PET-OMat-S (machine-learned potential) gives In<sub>2</sub>Ga<sub>3</sub>As<sub>4</sub>Sb (space group Cm) a cell volume V of 545.3 Å³ and a number of formula units Z of 2.

r2SCAN+rVV10 gives Na<sub>2</sub>H<sub>2</sub>S<sub>3</sub>O<sub>10</sub>F<sub>2</sub> (space group P2/c) a volume of the conventional unit cell (Z = 2) of 479.9 Å³.

DFT (LDA) predicts that Nb<sub>2</sub>PtPd (space group P4/mmm) has a unit-cell volume (4 atoms) of 62.64 Å³.

GFN1-xTB (tight binding) gives In<sub>2</sub>GaAl<sub>2</sub>P<sub>5</sub> (space group R3m) a cell volume (hexagonal axes) of 704.0 Å³, a number of formula units Z of 3 and a volume per atom of 23.47 Å³.

PET-OMat-S (machine-learned potential) gives CuZnS<sub>2</sub> (space group P-4m2) a unit cell volume (Z = 1) of 75.68 Å³ and a volume per atom of 18.92 Å³.

DFT-r2SCAN predicts that magnesium metagermanate (MgGeO<sub>3</sub>) (space group Pbca) has a cell volume V (80 atoms) of 901.6 Å³.

vdW-DF-cx gives α-iron(III) oxide a unit-cell volume (hexagonal axes, Z = 6) of 290.4 Å³.

DFT-r2SCAN gives Al<sub>2</sub>Cu (space group I4<sub>1</sub>/amd) a unit-cell volume of 177.3 Å³ and a number of atoms in the cell of 12.